Calculations on Sc$_{2}$Si$_{9}$B$_{36}$C in #8 with r2SCAN meta-GGA yield a ΔE$_{f}$ of -0.19 eV atom⁻¹.

With r²SCAN+rVV10, we obtain for a random alloy of Ba4GeAs2P2 in P-43n a ΔE$_{f}$ of -1.18 eV atom⁻¹.

Calculations on ordered Hf$_{0.8}$Ti$_{0.2}$SeTe in #156 with rev-vdW-DF2 yield a ΔE$_{f}$ of -1.04 eV atom⁻¹.

Calculations on calcium hexafluorotitanate (CaTiF$_{6}$) in #225 with GGA-PBEsol yield a ΔE$_{f}$ of -3.66 eV atom⁻¹.

Calculations on Li$_{2}$NiIn in #216 with GGA-PBEsol yield a ΔE$_{f}$ of -0.21 eV atom⁻¹.

Calculations on PdP in #194 with r2SCAN meta-GGA yield a ΔE$_{f}$ of -0.27 eV atom⁻¹.

With r2SCAN meta-GGA, we obtain for HoMnGe in Pnma a ΔE$_{f}$ of -0.71 eV atom⁻¹.

With r2SCAN meta-GGA, we obtain for Li$_{4}$Pt$_{9}$H$_{27}$ in #164 a ΔE$_{f}$ of -0.20 eV atom⁻¹.

Calculations on LaCo2BGe in I4mm with DFT-LDA yield a ΔE$_{f}$ of -0.55 eV atom⁻¹.

Calculations on MoWRhCo in #47 (periodic 2/2 multilayer) with r2SCAN meta-GGA yield a ΔE$_{f}$ of 0.01 eV atom⁻¹.

Calculations on Y7Fe2Se2 in Imm2 with r2SCAN meta-GGA yield a ΔE$_{f}$ of -0.66 eV atom⁻¹.

With r²SCAN+U, we obtain for Cu$_{2}$Ti$_{3}$V(PO$_{4}$)$_{6}$ in #1 a ΔE$_{f}$ of -2.55 eV atom⁻¹.